Simulation summary

Within r²SCAN+rVV10 with HSE06 band edges, a Pm-3m CoAl(100)/R-3c GaF3(11-20) stack, coincidence cell 2 (remark: this method failed a lab check: a barrier's change between two metals on one substrate) is found to have an electron barrier of 1.43 eV and a hole barrier of 6.33 eV. SrLaBi2S6 (space group P21/c) was studied in r²SCAN+rVV10, where its electrons per atom (filled shells, La 5d) equals 1.8, its electrons per atom (filled shells, La 4f) equals 0.2, its band centre from the valence band top (filled shells, La 4f) equals -2.07 eV, its electrons per atom (filled shells, Bi 6s) equals 1.9, its band centre from the valence band top (filled shells, Bi 6s) equals -10.53 eV and its electrons per atom (filled shells, Bi 6p) equals 2.2. Within r2SCAN, NiCu5Au6 (space group Immm) is found to have a plasma frequency of 6.82 eV, a rms Fermi velocity of 8.66 ×10⁵ m/s, a resistivity times mean free path of 9.62 ×10⁻¹⁶ Ω m², a lowest plasma frequency of 6.60 eV, a highest plasma frequency of 7.02 eV and a resistivity times mean free path along best axis of 9.11 ×10⁻¹⁶ Ω m². KAg5F8 (space group P1) was studied in r2SCAN, where its magnetic moment equals 0.00 μB/atom. Within PBE0, an indium atom occupying a cadmium lattice site (site 1 of 2) in MgCd3Te4 (space group I-42m) (substitution level 1/12) (remark: doubtful) is found to have a net spin moment of the cell of 1 μB. Within WC, Zn3Ga2Ge3N8 (space group P-4) (remark: doubtful: it includes the strain energy of another functional's geometry) is found to have a formation energy of -0.33 eV/atom. Ag4Te2S (space group C2/m) was studied in r2SCAN, where its plasma frequency equals 1.87 eV, its rms Fermi velocity equals 4.45 ×10⁵ m/s, its resistivity times mean free path equals 66.5 ×10⁻¹⁶ Ω m², its lowest plasma frequency equals 1.13 eV, its highest plasma frequency equals 2.20 eV and its resistivity times mean free path along best axis equals 51.9 ×10⁻¹⁶ Ω m². Within r2SCAN, Ca3Au3Al (space group C2/m) is found to have a states at the Fermi level per eV per atom of its element (Ca 3d) of 0.44, a states at the Fermi level per eV per atom of its element (Au 5d) of 0.065 and a states at the Fermi level per eV per atom of its element (Al 3p) of 0.87. LiInMo2O8 (space group P21/c) was studied in r2SCAN, where its field gradient Vzz (Li) equals 0.085 ×10²¹ V/m², its field gradient's asymmetry (Li) equals 0.52, its quadrupole coupling size (Li) equals 0.082 MHz, its highest NQR line (Li) equals 0.043 MHz, its field gradient Vzz (In) equals 2.73 ×10²¹ V/m² and its field gradient's asymmetry (In) equals 0.95. Within r2SCAN, Mn2VAl (space group P4/mmm) is found to have a formation energy of -0.31 eV/atom. A disordered solid solution of GexPb1−xSe (x = 0.75) (space group Pnma) was studied in r²SCAN+rVV10, where its formation energy equals -0.31 eV/atom. aragonite-type SrCO3 was studied in PBE+D3, where its isotropic shear modulus equals 30.8 GPa, its isotropic Young's modulus equals 79.0 GPa, its isotropic Poisson's ratio equals 0.284, its elastic constant C11 equals 73.6 GPa, its elastic constant C12 equals 31.7 GPa and its elastic constant C13 equals 41.5 GPa. Experimentally, it has a shear modulus of 32 GPa (strontianite (aragonite type), single crystal, 298 K, aggregate from single-crystal stiffnesses, Brillouin spectroscopy). Within r2SCAN, MgIr2Si (space group P4/mmm) is found to have a permittivity at 633 nm (ε2) of 11. Sr2CuIO6 (space group I4/m) was studied in r2SCAN, where its mean Bader charge (Sr) equals 1.65 e, its mean Bader charge (Cu) equals 1.04 e, its mean Bader charge (I) equals 3.25 e and its mean Bader charge (O) equals -1.27 e. Within HSE06, CsCrP2TeS6 (space group C2) is found to have a computed least direct gap of 2.74 eV and a computed band gap with spin-orbit coupling of 2.62 eV. Within r2SCAN, GeSi2 (space group P-3m1) (at a pressure of 0.5 GPa) is found to have a lattice constant a of 3.888 Å, a lattice constant c of 9.517 Å, a density of 3.433 g/cm³, a mean distance to the nearest neighbour of 2.365 Å, a shortest distance from Ge to its first shell of neighbours of 2.387 Å and a longest distance from Ge to its first shell of neighbours of 2.401 Å. An arsenic atom occupying a germanium lattice site in Y3Al4Ge2 (space group P31m) (substitution level 1/6) was studied in r²SCAN+SOC (remark: doubtful: it includes the strain energy of another functional's geometry), where its substitution energy equals -0.46 eV. CsZr2Nb14V9Cr12Si6Te2 (space group P-6m2) was studied in r2SCAN, where its volume equals 16.4 Å³/atom. Mg5AgAu2In2 (space group P4/mbm) was studied in r2SCAN, where its plasma frequency equals 5.83 eV, its rms Fermi velocity equals 9.17 ×10⁵ m/s, its resistivity times mean free path equals 14.3 ×10⁻¹⁶ Ω m², its lowest plasma frequency equals 5.61 eV, its highest plasma frequency equals 6.23 eV and its resistivity times mean free path along best axis equals 11.9 ×10⁻¹⁶ Ω m². NaBeTiTe3 (space group P21/m) was studied in r²SCAN+rVV10, where its sizes of spin moments (with spin-orbit coupling, Ti) equals 0.91 μB and its net spin moment (with spin-orbit coupling) equals 1.00 μB per formula unit. Within r2SCAN, RbCaSbI6 (space group P312) (-0.75% (0001) biaxial strain) is found to have an energy relative to the unstrained cell of 0.322 meV/atom and a mean in-plane stress, positive in tension of -0.140 GPa. Holes in KNaTiO3 (space group C2/c) was studied in r²SCAN+SOC, where its Seebeck coefficient at 600 K (doping 1e+18 per cm³) equals 761 μV/K, its Seebeck coefficient at 600 K (doping 1e+19 per cm³) equals 563 μV/K, its Seebeck coefficient at 600 K (doping 1e+20 per cm³) equals 366 μV/K and its Seebeck coefficient at 600 K (doping 1e+21 per cm³) equals 184 μV/K. C8H24N7Ta (space group C2/m) was studied in r²SCAN+SOC, where its r2SCAN gap with the coupling equals 2.24 eV. Within r²SCAN+rVV10, Mn2TeS6 (space group C2/m) (600 K) is found to have a lattice thermal conductivity (a) of 2.6 W/(m K), a lattice thermal conductivity (b) of 7.6 W/(m K) and a lattice thermal conductivity (c) of 2.5 W/(m K).